First-principles data

r2SCAN+rVV10 gives Zr2Br3Cl3 [P-62m] (temp. 300 K) a frequency at which the normalised accumulated lattice thermal conductivity reaches 50% of 46 cm^-1 and a frequency at which the normalised accumulated lattice thermal conductivity reaches 90% of 149 cm^-1. r2SCAN gives ErAsTe [Pnma] (temp. 300 K) a frequency at which the normalised accumulated lattice thermal conductivity reaches 50% of 53 cm^-1 and a frequency at which the normalised accumulated lattice thermal conductivity reaches 90% of 112 cm^-1.